First-principles data

compound, symmetry, theory, remark, result
Sr3BaS4, Cmmm, PET-OMAD-S+D3(BJ) (machine-learned potential), -, unit cell volume 431.0 Å³; number of formula units Z 2
BiBaCsTeO6, F-43m, DFT-r2SCAN, -, unit cell volume 631.6 Å³; number of formula units Z 4; volume per atom 15.79 Å³
Pt3RuCsP2, P4/nmm, DFT-r2SCAN, -, unit cell volume 288.8 Å³; number of formula units Z 2; volume per atom 20.63 Å³
EuLi2BO4, I-42m, DFT-r2SCAN, -, unit cell volume (16 atoms) 147.5 Å³
PtNi, Pm-3m, SevenNet-l3i5 (machine-learned potential), -, unit cell volume 26.72 Å³; number of atoms in the cell 2
Al4Pt, Ccce, PET-OMAD-S (machine-learned potential), -, unit cell volume 346.6 Å³; number of atoms in the cell 20; volume per atom 17.33 Å³
Co2Ru3Si5, R-3m, DFT-PBEsol, -, unit cell volume (hexagonal axes) 352.7 Å³; number of atoms in the cell 30
LiSbO2, C2/c, DFT-r2SCAN, -, unit cell volume (Z = 4) 224.5 Å³
GeSi2As, P-3m1, DFT-r2SCAN, -, unit cell volume (8 atoms) 181.0 Å³; volume per atom 22.62 Å³
SrNi2Al3, P6/mmm, r2SCAN+rVV10, -, unit cell volume 101.9 Å³; number of formula units Z 1
Al4Sb3P, P-43m, DFT-PBEsol, -, unit cell volume 214.8 Å³; number of formula units Z 1; volume per atom 26.85 Å³
In5GaSbBi5, Pmm2, PBE+D3(BJ), -, unit cell volume (12 atoms) 341.9 Å³
BaSrFe4Se8, P4/m, SevenNet-0 (machine-learned potential), not the ground state, unit cell volume 335.5 Å³; number of atoms in the cell 14
LaB6 (lanthanum hexaboride), Pm-3m, DFT-PBEsol, -, unit cell volume 70.44 Å³; number of formula units Z 1
type-I clathrate Au3Ba4Ge20, -, SCAN, -, unit cell volume (Z = 2) 1255 Å³; volume per atom 23.24 Å³
Sn2InNa6, R-3m, DFT-r2SCAN, -, "unit cell volume (hexagonal axes, 27 atoms) 801.4 Å³"
La3Se4, I-43d, SCAN, -, unit cell volume 751.8 Å³; number of formula units Z 4
Ti5Ge3C, P63/mcm, N12, -, unit cell volume (18 atoms) 249.8 Å³; volume per atom 13.88 Å³
LiTl2CoF6, C2/c, PBE+U, -, unit cell volume (40 atoms) 604.4 Å³
Co3Ir4Ru, P2, PET-OMat-S (machine-learned potential), -, unit cell volume (8 atoms) 105.5 Å³
Cu2MgSiTe4, Amm2, DFT-r2SCAN, -, unit cell volume (Z = 2) 448.7 Å³
Sn4S3Se2Te3, Pm, PBE+D3(BJ), -, unit cell volume 318.7 Å³; number of formula units Z 1
CoMoB3, Cmcm, DFT-r2SCAN, -, unit cell volume 166.0 Å³; number of atoms in the cell 20
In3Np, Pm-3m, SevenNet-l3i5 (machine-learned potential), -, unit cell volume 100.2 Å³; number of formula units Z 1
half-Heusler FeTiSb, -, DFT-r2SCAN, -, unit cell volume (Z = 4) 215.8 Å³
Ba2GeO2Te2, P21/m, DFT-PBEsol, -, unit cell volume 354.5 Å³; number of atoms in the cell 14
LaRhAs, P63/mmc, DFT-PBE, -, unit cell volume (6 atoms) 133.3 Å³
hcp Al, P63/mmc, r2SCAN+rVV10, -, unit cell volume (2 atoms) 31.83 Å³
MgTaRh2, Fm-3m, SG4, -, unit cell volume (Z = 4) 240.9 Å³; volume per atom 15.06 Å³
Ni2BaP2, I4/mmm, DFT-HSE06, doubtful: it relaxed to a cell whose proportions differ from the given one's by over 8%, unit cell volume 185.3 Å³; number of formula units Z 2; volume per atom 18.53 Å³
MoP (molybdenum monophosphide), P63/mmc, DFT-PBEsol, -, unit cell volume 113.2 Å³; number of formula units Z 4; volume per atom 14.15 Å³
PtRu, Pmma, DFT-HSE06, -, unit cell volume 56.73 Å³; number of formula units Z 2